First-principles data

| formula | symmetry | system | functional | result |
|---|---|---|---|---|
| NaMgF3 (010) on a Cu2WS4 (001) substrate | - | - | r2SCAN+rVV10 | work of separation per unit area 0.302 J/m2; minimum interfacial distance 2.90 Å; dipole potential step across the interface 0.568 eV |
| MgZr2TiC | No. 123 | - | DFT (r2SCAN) | Ti–C nearest-neighbor distance 2.13 Å; Zr–C nearest-neighbor distance 2.30 Å; Mg–Zr nearest-neighbor distance 3.14 Å |
| GeSeS | P21/c | interstitial S, in the growth that favours it most | r2SCAN+rVV10 with HSE06 band edges | E_f(q = +1, E_F = E_VBM) 0.38 eV; E_f(q = 0, E_F = E_VBM) 0.75 eV; E_f(q = -1, E_F = E_VBM) 4.28 eV |
| BaNiCuSb2 | No. 119 | - | DFT (r2SCAN) | Ba 5d partial density of states at the Fermi level per eV per Ba atom 0.31; Ni 3d partial density of states at the Fermi level per eV per Ni atom 0.58; Cu 3d partial density of states at the Fermi level per eV per Cu atom 0.11; Sb 5s partial density of states at the Fermi level per eV per Sb atom 0.022; Sb 5p partial density of states at the Fermi level per eV per Sb atom 0.35 |
| CrCoAs2 | Pmn21 | - | DFT (r2SCAN) | occupation n_3d per Cr atom 5.0; occupied Cr 3d band center relative to the Fermi level -2.43 eV; occupation n_3d per Co atom 7.9; occupied Co 3d band center relative to the Fermi level -2.02 eV; occupation n_4s per As atom 1.6; occupied As 4s band center relative to the Fermi level -11.58 eV |
| Ca3Zn2Sn4 | No. 12 | - | DFT (r2SCAN) | Zn–Sn nearest-neighbor distance 2.72 Å; Ca–Zn nearest-neighbor distance 3.16 Å; Ca–Sn nearest-neighbor distance 3.22 Å |
| SrNiRhAs2 | No. 119 | - | DFT (r2SCAN) | cell volume per atom 19 Å³ per atom |
| BaSrCu2O4 | No. 38 | - | r2SCAN+U | mean net atomic charge of Ba from Bader analysis 1.51 e; mean net atomic charge of Sr from Bader analysis 1.59 e; mean net atomic charge of Cu from Bader analysis 1.02 e; mean net atomic charge of O from Bader analysis -1.29 e |